Computed values

When MnFe (space group P4/mmm, tetragonal) is calculated with PBEsol (remark: doubtful), the conventional cell volume is 20.16 Å³ and the number of atoms in the cell is 2.